Calculated properties

At the r²SCAN level, Zn3HgSSe3 (Pm, No. 6) shows a direction-averaged hole mass m_h (harmonic mean) of 0.288 m_e and a median optical transition energy E_med of 5.506 eV. According to r²SCAN, SrAg2Ga6 (Immm, No. 71) has a 4d-projected electron count per Ag site in the occupied bands of 9.7, a barycentre of the filled part of the Ag 4d band referenced to the Fermi energy of -5.31 eV, a 4s-projected electron count per Ga site in the occupied bands of 1.1, a barycentre of the filled part of the Ga 4s band referenced to the Fermi energy of -6.66 eV, a 4p-projected electron count per Ga site in the occupied bands of 2.3 and a barycentre of the filled part of the Ga 4p band referenced to the Fermi energy of -3.24 eV. At the r2SCAN+rVV10 level, Ba2AgAl (R3m, No. 160) shows a magnetization M of 0.05 μ_B/atom. According to r2SCAN+rVV10, amorphous Si93Zr7 oxynitride with 62% N (remark: a learned potential made the glass) has a density d of 3.05 g cm⁻³. At the r2SCAN+U level, Cs2VF6 (Immm) shows a √⟨u_a²⟩ of Cs at 298 K of 0.185 Å, a root-mean-square displacement of cesium atoms along b at 298 K of 0.173 Å, a square root of the c-axis mean-square displacement (MSD) of Cs at 298 K of 0.173 Å, a root-mean-square displacement of vanadium atoms along b at 298 K of 0.156 Å and a square root of the c-axis mean-square displacement (MSD) of V at 298 K of 0.154 Å. According to r²SCAN, AgZn2AlSe4 (I-42m, No. 121) has a single-axis rms displacement u_rms (Ag, 298 K) of 0.154 Å, a single-axis rms displacement u_rms (Zn, 298 K) of 0.120 Å, a single-axis rms displacement u_rms (Al, 298 K) of 0.101 Å and a single-axis rms displacement u_rms (Se, 298 K) of 0.105 Å. At the HSE06 level, Rh2Ga2Sn (P-3m1, No. 164) shows a V/N of 16.8 Å^3/atom. At the r²SCAN level, ScV3B8 (P6/mmm, No. 191) shows an elastic constant C11 of 666 GPa, an elastic constant C12 of 89.0 GPa, an elastic constant C13 of 107 GPa, an elastic constant C33 of 478 GPa and an elastic constant C44 of 243 GPa. According to HSE06+SOC, holes in NaSrAs (P-62m, No. 189) has a max. power factor/τ (T = 300 K) of 4.8 ×10¹⁰ W/(m K² s), a max. power factor/τ (T = 600 K) of 18 ×10¹⁰ W/(m K² s) and a max. power factor/τ (T = 900 K) of 33 ×10¹⁰ W/(m K² s). At the HSE06 level, SrAuSb (P-6m2, No. 187) shows a density of states N(E) averaged over approximately E_F ± 0.2 eV of 0.108 states/eV per atom. According to r2SCAN, with HSE06's ε∞, BaMnTeO6 (P312, No. 149) has a largest squared coupling factor of the longitudinal thickness mode of 0.5 %, a maximum longitudinal piezoelectric voltage coefficient of 32.1 mV m/N, a largest ratio of the squared effective piezoelectric coefficient e31,f to the absolute permittivity of 2.4 GPa and a maximum thickness-shear electromechanical coupling coefficient k² of 2.1 %. According to r2SCAN+rVV10, Sb4P3S (Pm) has a V/N of 23.3 Å^3/atom.